DFT results

Crystal & Space group & Functional & Result \\
\hline
IrMgCaGe$_2$ & No. 119 & r²SCAN & density of states at the Fermi energy including spin-orbit interaction 0.60 per eV per atom \\
Sn$_2$Ni$_6$B & No. 225 & r²SCAN+rVV10 & ρ 9.36 g/cm3; energy above the convex hull of competing phases 48 meV/atom; E$_{coh}$ 4.96 eV per atom; total DOS at the Fermi energy 0.58 per eV per atom \\